{"formula": "Rb3Sc2TiSe6", "sg": "C2/m", "xc": "r²SCAN+rVV10", "effective mass of electrons [m₀]": 1.30}
{"formula": "HfNi7As2", "sg": "I4/mmm", "xc": "LDA", "D(E) averaged from about 0.2 eV below to about 0.2 eV above EF [states/eV per atom]": 0.525}
{"formula": "CaThBr6", "sg": "Pmma", "case": "electrons", "xc": "r²SCAN+SOC", "remark": "The electrons are so heavy that they may hop rather than move in bands, which the calculation assumes", "S (900 K, doping 1e+18 cm⁻³) [μV K⁻¹]": -805, "S (900 K, doping 1e+19 cm⁻³) [μV K⁻¹]": -607, "S (900 K, doping 1e+20 cm⁻³) [μV K⁻¹]": -408, "S (900 K, doping 1e+21 cm⁻³) [μV K⁻¹]": -206}
{"formula": "SrCa7Mn6Ti2O24", "sg": "Amm2", "xc": "r²SCAN+U", "formation energy relative to the convex hull [meV/atom]": 23, "mass per unit volume [g/cm^3]": 4.60}
{"formula": "xenotime-type ScAsO4", "case": "calculated at 300 K", "xc": "r²SCAN", "lattice thermal conductivity along the a axis within a single 100 nm grain [W/(m·K)]": 6.8, "κL along b in a single 100 nm grain [W/(m·K)]": 6.8, "c-axis κph within one 100 nm crystallite [W/(m·K)]": 8.2}
{"formula": "K3OsBr2F6", "sg": "C2/m", "xc": "r²SCAN", "Vzz at the Br nucleus [×10²¹ V/m²]": 5.83, "bromine electric field gradient (EFG) asymmetry parameter": 0.33, "modulus of the bromine nuclear quadrupole coupling e²Qq/h [MHz]": 43.6, "maximum bromine nuclear quadrupole resonance (NQR) frequency [MHz]": 22.2}
{"formula": "alphaII-VO(PO4)", "case": "interstitial H", "xc": "r²SCAN+rVV10 with HSE06 band edges", "remark": "further charges may be stable", "zero-phonon transition energy for hole capture by the q = 0 defect [eV]": 2.13, "reorganization energy for hole capture by the q = 0 defect [eV]": 0.71, "mean phonon energy ħω for hole capture at q = 0 [meV]": 107, "S (Huang–Rhys, lower bound) for h⁺ capture at q = 0": 6.6, "classical NMP hole-capture barrier (initial charge state 0) [eV]": 0.70, "emission peak energy for radiative hole capture in charge state 0 [eV]": 1.41}
{"formula": "Cs2YbF5", "sg": "C2/m", "xc": "r²SCAN", "formation energy relative to the convex hull [meV/atom]": 0.0, "cohesive energy (E_coh) [eV per atom]": 4.55, "mass per unit volume [g/cm^3]": 5.31, "formation energy E_f calculated with spin–orbit coupling (SOC) [eV per atom]": -3.589}
{"formula": "ZnGeP2 (110) [I-42d] on top of TbNiSb (110) [F-43m]", "xc": "r²SCAN+rVV10", "separation work [J/m2]": 1.55, "smallest cross-interface atomic separation [Å]": 2.27, "interfacial dipole shift [eV]": 1.39}
{"formula": "Ca3SiO5", "sg": "P6_3mc", "xc": "r²SCAN", "electron polaron coupling constant α": 2.43, "polaronic binding energy of a conduction electron [meV]": 161, "polaron mass for electrons [m₀]": 0.81, "mean polar LO phonon energy [meV]": 64}
{"formula": "Ag2MnInS4", "sg": "I-4", "xc": "r²SCAN", "In 5p orbital occupancy per atom": 1.6, "S 3p orbital occupancy per atom": 4.8, "normalized first moment of the occupied S 3p projected density of states about EF [eV]": -3.04}
{"formula": "LiBaAs", "sg": "P-6m2", "case": "interstitial Ba", "xc": "r²SCAN+rVV10 with HSE06 band edges", "remark": "further charges may be stable", "(2+/+) double donor level above the valence band [eV]": 0.88, "(2+/+) double donor level below the conduction band [eV]": 0.34}
{"formula": "Li2CuFeO4", "sg": "I-4m2", "xc": "r²SCAN+U", "volume per atom [Å3/atom]": 9}
{"formula": "Ba3CaZn3", "sg": "Cmcm", "xc": "r²SCAN", "average Bader volume per Ba atom [Å³]": 36.0, "average Bader volume per Ca atom [Å³]": 23.8, "average Bader volume per Zn atom [Å³]": 41.6}
{"formula": "tetrarooseveltite (BiAsO4)", "case": "calculated at 600 K", "xc": "r²SCAN", "phonon thermal conductivity along the a axis [W/(m·K)]": 1.6, "κ_lat (b axis) [W/(m·K)]": 1.6, "phonon thermal conductivity parallel to c [W/(m·K)]": 1.2}
{"formula": "RuPtNi3Al5", "sg": "P4mm", "xc": "r²SCAN", "volume per atom [Å3/atom]": 13}
{"formula": "SrBi3CuS6", "sg": "Pmc2_1", "xc": "HSE06", "computed bandgap energy [eV]": 1.5}
{"formula": "Y3Mg2Ag", "sg": "P4/mmm", "xc": "r²SCAN", "formation enthalpy [eV per atom]": -0.2}
{"formula": "SnRuSbO6", "sg": "P42nm", "xc": "r²SCAN", "√⟨u_c²⟩ of Sn at 298 K [Å]": 0.048, "r.m.s. amplitude of thermal vibration of Sn transverse to the c-axis at T = 298 K [Å]": 0.056, "√⟨u_c²⟩ of Ru at 298 K [Å]": 0.044, "r.m.s. amplitude of thermal vibration of Ru transverse to the c-axis at T = 298 K [Å]": 0.050, "√⟨u_c²⟩ of Sb at 298 K [Å]": 0.046, "r.m.s. amplitude of thermal vibration of Sb transverse to the c-axis at T = 298 K [Å]": 0.052}
{"formula": "Zr1.333Nb4.667Ni16Ge7", "sg": "Fm-3m", "case": "random alloy", "xc": "r²SCAN", "volume per atom [Å3/atom]": 13}
{"formula": "non-crystalline Te0.4Si0.36Ge0.24", "xc": "r²SCAN+rVV10", "remark": "a learned potential made the glass", "mean Born effective charge of germanium [e]": 1.02, "mean Born effective charge of silicon [e]": 0.75, "mean Born effective charge of tellurium [e]": -1.29}
{"formula": "scheelite-type ErVO4", "case": "calculated at 300 K", "xc": "r²SCAN", "force from third-order IFCs as % of that from second-order IFCs at classical thermal displacements": 14, "four-phonon share of heat-carrying phonon scattering in per cent": 3, "100 × κC/(κP + κC)": 5}
{"formula": "Sn3Te4", "sg": "R-3m", "xc": "Boltzmann equation in r²SCAN+rVV10", "remark": "without scattering by electrons; metallic, and in good metals electrons carry most of the heat; the lattice part leaves out scattering by electrons, so may be too high", "r2SCAN+rVV10 anisotropy ratio (max/min) of the lattice thermal conductivity at 300 K": 4.32, "lowest directional κL at 300 K (r2SCAN, phonon BTE) [W/(m·K)]": 0.50}
{"formula": "ThCr2Si2-type BaZn2P2", "case": "calculated at 300 K", "xc": "r²SCAN", "phonon thermal conductivity along the a axis [W/(m·K)]": 3.6, "κ_lat (b axis) [W/(m·K)]": 3.6, "phonon thermal conductivity parallel to c [W/(m·K)]": 2.5}
{"formula": "cubic KCdF3", "sg": "Pm-3m", "case": "holes", "xc": "HSE06+SOC", "S (900 K, doping 1e+18 cm⁻³) [μV K⁻¹]": 782, "S (900 K, doping 1e+19 cm⁻³) [μV K⁻¹]": 584, "S (900 K, doping 1e+20 cm⁻³) [μV K⁻¹]": 385, "S (900 K, doping 1e+21 cm⁻³) [μV K⁻¹]": 187}
{"formula": "(02-21) BaGe7P12 surface", "sg": "R-3", "case": "P termination above Ge, from the bulk band edges", "xc": "r²SCAN", "surface electron affinity (EA) [eV]": 3.9}
{"formula": "La12Co6Bi", "sg": "Im-3", "xc": "r²SCAN", "density of states at the Fermi energy including spin-orbit interaction [per eV per atom]": 0.62}
{"formula": "melilite-type Sr2ZnGe2OS6", "xc": "r²SCAN", "hole effective mass in the ab plane [m₀]": 1.9, "hole effective mass along c [m₀]": 4.5}
{"formula": "Tl3MnIn3Cl8", "sg": "R-3m", "xc": "r²SCAN+U+rVV10", "Vzz at the In nucleus [×10²¹ V/m²]": 3.01, "indium electric field gradient (EFG) asymmetry parameter": 0.36, "modulus of the indium nuclear quadrupole coupling e²Qq/h [MHz]": 56.2, "maximum indium nuclear quadrupole resonance (NQR) frequency [MHz]": 9.26}
{"formula": "Cu3AsS4", "sg": "I-42m", "case": "at 3 GPa", "xc": "r²SCAN", "absorption edge at α = 10 μm⁻¹ [eV]": 0.868, "R(589 nm) [%]": 28.89, "n at 589 nm": 3.138, "k at 589 nm": 0.727, "n at 193 nm": 2.283, "k at 193 nm": 1.328, "experiment": "Cu3AsS4 (enargite, Pmn21) at ambient pressure: refractive index = 3.12 (greatest principal value)"}
{"formula": "Li3As", "sg": "P63/mmc", "xc": "HSE06+SOC", "intrinsic σ/τ along the a axis at 600 K [×10¹⁸ per Ω m s]": 0.00013, "intrinsic σ/τ along the a axis at 900 K [×10¹⁸ per Ω m s]": 0.0080, "ratio of c-axis electrical conductivity to relaxation time at 600 K without doping [×10¹⁸ per Ω m s]": 0.00013, "ratio of c-axis electrical conductivity to relaxation time at 900 K without doping [×10¹⁸ per Ω m s]": 0.0084}
{"formula": "KGdP4O12", "sg": "C2/c", "xc": "r²SCAN and HSE06", "high-frequency dielectric constant": 2.55, "n": 1.60, "Δn": 0.011, "below-gap reflectance": 0.053, "electronic polarizability [Å³ per formula unit]": 19.4, "max. polar LO freq. [1/cm]": 1352}